Simulation summary

Within r2SCAN, the YIr/AlGaN₂(0001) interface is found to have a γ_int of 0.99 J/m^2.
C6H4IN3 (Fdd2) was studied in HSE06+D3(BJ), where its electron band mass equals 1.80 mₑ.
CaAu4Cd2 (I4/mmm) was studied in r2SCAN, where its interband imaginary permittivity ε″ at 0.5 eV equals 37, its interband imaginary permittivity ε″ at 0.75 eV equals 34, its interband imaginary permittivity ε″ at 1 eV equals 32, its interband imaginary permittivity ε″ at 1.25 eV equals 31, its interband imaginary permittivity ε″ at 1.5 eV equals 28 and its interband imaginary permittivity ε″ at 2 eV equals 23.
Nb₆NiAu (Pm-3) was studied in PBEsol, where its isotropic Poisson ratio (VRH) equals 0.317, its polycrystalline P-wave velocity equals 5.530 km s⁻¹, its v_t (polycrystal) equals 2.865 km s⁻¹ and its Θ_D (elastic) equals 373.9 K.